Simulation summary

Os2Rh5Cu [I4/mmm] by PBEsol+DMFT → electronic heat capacity coefficient γ 25.408 mJ/(mol K²)
Ni2NbSi [P63/mmc] by PET-MAD, harmonic, at constant volume, on a structure that the potential relaxed and DFT didn't → harmonic heat capacity at 298 K by a learned potential 90.4 J/(mol K)
La5Au2O2 [Fmmm] by r2SCAN+rVV10 → energy above hull 39 meV/atom, cohesive energy 5.58 eV/atom, states at Fermi level 0.57 per eV per atom, unenhanced Sommerfeld coefficient 12.06 mJ/(mol K²), density 7.87 g/cm³, formation energy with spin-orbit coupling -1.765 eV/atom
Hf2Ni3Si4 [Cmce] by DFT-r2SCAN → energy above hull 0.0 meV/atom, cohesive energy 5.80 eV/atom, states at Fermi level 0.33 per eV per atom, unenhanced Sommerfeld coefficient 7.02 mJ/(mol K²), density 8.98 g/cm³, formation energy with spin-orbit coupling -0.756 eV/atom